Computed values

formula & space group & system & expt. & method & result \\
\hline
KTl$_{2}$BiCl$_{6}$ & R3 & - & - & r2SCAN+rVV10 & per-atom electron population of the occupied K(3p) states 6.0; potassium 3p band centre (filled states only, valence band top at zero) -11.56 eV; per-atom electron population of the occupied Tl(6s) states 2.0; thallium 6s band centre (filled states only, valence band top at zero) -2.84 eV; per-atom electron population of the occupied Tl(6p) states 0.7; per-atom electron population of the occupied Bi(6s) states 2.0 \\
Ba2Ag2SbAs & P-6m2 & - & - & HSE06 hybrid DFT & calculated E$_{g}$^dir 0.45 eV; calculated band gap with SOC 0.30 eV; calculated spin-orbit-corrected direct band-gap energy 0.30 eV \\
Y$_{3}$Fe$_{4}$GaO$_{12}$ & I-42d & - & - & r2SCAN+U & energy above the hull (EAH) 0.0 meV per atom; D$_{calc}$ 5.27 g/cm³ \\
Ti6NiPd5 & C2/m & - & - & r2SCAN meta-GGA & normalized volume derivative of the magnetic moment, (V/M)(dM/dV) 1.00 \\
chalcopyrite AgGaSe2 & I-42d & - & formation enthalpy -239.4 kJ/mol (298 K, EMF) & MS2 & ΔE$_{f}$ -0.40 eV per atom \\
Sr$_{6}$TaO$_{8}$ & Fm-3m & - & - & r2SCAN meta-GGA & average frequency weighted by the Sr partial VDOS 130 cm-1; average frequency weighted by the Ta partial VDOS 166 cm-1; average frequency weighted by the O partial VDOS 339 cm-1 \\
La$_{2}$CuSbS$_{5}$ & Ima2 & - & - & r2SCAN meta-GGA & energy above the hull (EAH) 2 meV per atom; cohesive energy 4.77 eV per atom; D$_{calc}$ 5.31 g/cm³; SOC-corrected formation energy -1.539 eV per atom \\
Sr$_{2}$Zn$_{2}$Bi$_{3}$ & C2/m & - & - & r2SCAN+rVV10 & N(E$_{F}$) with SOC 0.05 per eV per atom \\
WMoO4 & P-1 & (100) surface, ending in half a plane of Mo over O & - & r2SCAN meta-GGA & surface energy σ 2.39 J/m2 \\
Ta$_{4}$Ru$_{2}$CoCu & Amm2 & - & - & PBEsol+DMFT & largest long-lived d-shell local moment in the paramagnetic state 0.935 μ_B; max. d-shell μ$_{inst}$ 1.614 μ_B; quasiparticle mass renormalization 1.757 \\
Y$_{5}$Os$_{2}$O$_{12}$ & C2/m & - & - & HSE06 hybrid DFT & largest sphere-integrated Os moment magnitude 0.76 μ_B; largest sphere-integrated O moment magnitude 0.12 μ_B \\
IrSi$_{2}$ & Pnnm & - & - & MACE-MPA-0 (machine-learned potential) & ΔE$_{f}$ -0.43 eV per atom \\